MoNiSi [F-43m] | r²SCAN (remark: doubtful: it includes the strain energy of another functional's geometry) | formation energy per atom -0.02 eV atom⁻¹
α-alane (AlH3), at 15 GPa | GLLB-SC | hole eff. mass (directional harmonic avg.) 0.727 m_e